Computed values

## barium bismuth niobate [I4/mmm]
r²SCAN results
average net Bader charge per Ba atom: 1.58 e
average net Bader charge per Bi atom: 1.99 e
average net Bader charge per Nb atom: 2.86 e
average net Bader charge per O atom: -1.25 e

## Ti2Sn3 [Cmce]
r2SCAN+DMFT at 600 K with a fixed double counting, paramagnetic results
DMFT bandgap Eg in the PM phase: 0.0 eV
m*/m_DFT from DMFT: 1.16
DMFT Sommerfeld coefficient Cel/T per formula unit: 6.5 mJ/(mol K²)
maximum root-mean-square z component of the instantaneous local moment in DMFT: 1.63 Bohr magnetons
largest long-lived local moment along one axis in paramagnetic DMFT: 0.14 Bohr magnetons

## K4TlAt5 [I4/mmm]
r2SCAN+rVV10 results
nearest-neighbour K–At distance: 3.56 Å
nearest-neighbour Tl–At distance: 3.56 Å

## Ba2Cu2P2Te2O13 [C2/c]
r2SCAN+U results
5p orbital population per Ba atom (occupied states): 6.0
Ba 5p-band center vs. VBM (occupied states): -10.42 eV
3d orbital population per Cu atom (occupied states): 9.2
Cu 3d-band center vs. VBM (occupied states): -3.29 eV
3p orbital population per P atom (occupied states): 1.1
P 3p-band center vs. VBM (occupied states): -5.03 eV

## F-43m ZnTe(110) on C2/m AlNbO4(110)
r2SCAN+rVV10 with HSE06 band edges results
valence-band offset (ZnTe minus AlNbO4): 3.27 eV
conduction-band offset (ZnTe minus AlNbO4): 0.188 eV

## Ti2GeO6 [I4/m]
r²SCAN results
density: 4.44 g cm⁻³
decomposition energy ΔEd (compound minus competing phases): 50 meV atom⁻¹
cohesive energy: 6.14 eV atom⁻¹

## largely disordered Hf3Ir/a-ZrO2 stack, with 2 interfacial O atoms per nm²
r2SCAN with HSE06 band edges results
remark: a learned potential made the glass; doubtful
hole Schottky barrier: 4.25 eV

## Be3P2 [P42/nmc]
HSE06 results
calculated bandgap energy: 1.41 eV

## manganese fluorosilicate (0001) [R-3], half a layer of Mn termination above 3 F
r2SCAN+U results
surface relaxation Δz of the outer Mn atoms (relative to the slab center, outward positive): -1.80 Å

## ZrAuIn2 [P4/mmm]
HSE06 results
remark: without LO-TO splitting
maximum zone-center phonon frequency (no LO-TO splitting): 200 cm-1

## CsC3ON3 [P21/c]
r²SCAN results
effective electron mass in the a direction: 4.8 mₑ

## Ba2Au4ZnGa3 [P-4m2]
r²SCAN results
imaginary part of the interband dielectric function at 0.5 eV: 58
imaginary part of the interband dielectric function at 0.75 eV: 33
imaginary part of the interband dielectric function at 1 eV: 32
imaginary part of the interband dielectric function at 1.25 eV: 27
imaginary part of the interband dielectric function at 1.5 eV: 29
imaginary part of the interband dielectric function at 2 eV: 22